With r²SCAN+rVV10, we obtain for NpTe$_2$Br$_2$ [C2/m] a volume of the unit cell of 692.4 Å³ and a number of atoms in the cell of 20.

Calculations on OsAsP [Pmn2$_1$] with vdW-DF3-opt2 yield a cell volume (Z = 2) of 95.94 Å³.

With PBE, we obtain for CaPt4Si4 [I422] a unit cell volume (Z = 2) of 332.1 Å³.

With vdW-DF3-opt1, we obtain for ScIrCoAl [I-4m2] a unit cell volume (Z = 2) of 111.5 Å³.

With PBE, we obtain for ScTi$_3$H$_6$ [R-3m] a unit cell volume (hexagonal axes) of 267.3 Å³ and a number of formula units Z of 3.

With SCAN, we obtain for B5P3As2 [R3m] a unit cell volume (hexagonal axes) of 371.6 Å³ and a number of formula units Z of 3.

With LDA, we obtain for CuAu-ordered GaAlAs$_2$ [P-4m2] a conventional cell volume (4 atoms) of 89.86 Å³.

Calculations on PdTa2Se6 [C2/m] with PBEsol yield a cell volume (18 atoms) of 394.6 Å³.

With WC, we obtain for Ga$_2$AsSb [P3m1] a unit cell volume of 206.3 Å³ and a number of formula units Z of 2.

Calculations on WSi$_3$O$_8$ [C2] with MACE-MPA-0 (machine-learned potential) yield a cell volume of 418.4 Å³ and a number of formula units Z of 2.

With HSE06, we obtain for cubic perovskite calcium zirconium trioxide a cell volume V (Z = 1) of 69.04 Å³.

With HSE06, we obtain for germanium(IV) oxide [Ama2] a conventional cell volume (Z = 8) of 402.7 Å³ and a volume per atom of 16.78 Å³.

Calculations on Li$_2$MnPO$_3$N [Pmn2$_1$] with r²SCAN+rVV10 yield a conventional cell volume (Z = 2) of 164.2 Å³.

Calculations on LiPbNdIrO$_6$ [Pc] with r2SCAN yield a unit cell volume of 245.6 Å³ and a number of formula units Z of 2.

Calculations on CuBeO$_2$ [P4$_2$/mmc] with r²SCAN+U yield a unit cell volume of 69.68 Å³, a number of atoms in the cell of 8 and a volume per atom of 8.710 Å³.

Calculations on LaLu$_2$AlO$_6$ [Pmn2$_1$] with HSE06 yield a unit-cell volume (20 atoms) of 266.4 Å³.

Calculations on AgInSTe [Cc] with HSE06 yield a cell volume V of 466.2 Å³, a number of atoms in the cell of 16 and a volume per atom of 29.14 Å³.

Calculations on Pt5Ni [P-62m] with PET-OMat-S (machine-learned potential) yield a conventional cell volume of 90.08 Å³, a number of formula units Z of 1 and a volume per atom of 15.01 Å³.

Calculations on B$_6$N$_3$AsP$_2$ [P31m] with LDA yield a unit cell volume (12 atoms) of 106.0 Å³.

Calculations on In$_6$NP$_4$As [P3m1] with r2SCAN yield a unit cell volume of 292.7 Å³ and a number of formula units Z of 1.

With SCAN, we obtain for YB6 [Pm-3m] a volume of the unit cell (Z = 1) of 67.93 Å³.

With r2SCAN, we obtain for L12 Mn3Sb [Pm-3m] a cell volume of 65.36 Å³ and a number of formula units Z of 1.

Calculations on molybdic anhydride [Cmcm] with r²SCAN+rVV10 yield a volume of the unit cell (Z = 4) of 195.4 Å³.

With r²SCAN+D3(BJ), we obtain for CuS$_2$Cl [C222$_1$] a unit cell volume of 353.9 Å³ and a number of formula units Z of 4.

With SevenNet-0 (machine-learned potential), we obtain for α-beryllium monoxide a unit-cell volume (4 atoms) of 28.03 Å³.

Calculations on ScRh2Si2 [Fmmm] with r2SCAN yield a conventional cell volume (Z = 4) of 307.7 Å³.

With r²SCAN+rVV10, we obtain for TiGePo [P4/nmm] a conventional cell volume (Z = 2) of 135.1 Å³.

With PBEsol, we obtain for Ta$_5$Co [P4/mmm] a volume of the conventional unit cell of 98.27 Å³ and a number of atoms in the cell of 6.

With r2SCAN, we obtain for CoCu$_{10}$Si [I4/mmm] a unit cell volume of 553.4 Å³ and a number of formula units Z of 4.

With r2SCAN, we obtain for Yb$_4$MgRh$_6$Sb$_6$ [Im-3m] a unit-cell volume (Z = 2) of 695.6 Å³.

With PBE, we obtain for Pb2Si3C2Ge3 [Imm2] a unit cell volume of 408.3 Å³ and a number of formula units Z of 2.

Calculations on Mg$_2$In$_2$O$_5$ [Cmcm] with HSE06 yield a unit cell volume of 395.3 Å³ and a number of formula units Z of 4.